Within DFT (r2SCAN), Ge$_{5}$Sn$_{3}$ (space group R3m, rhombohedral) is found to have a softest optical mode frequency at q = 0 (negative if unstable) of 40.13 1/cm.
Within DFT (r2SCAN), Au$_{3}$GdO$_{6}$ (space group P6$_{3}$/mmc, hexagonal) is found to have a formation energy from the elements of -1.0 eV per atom.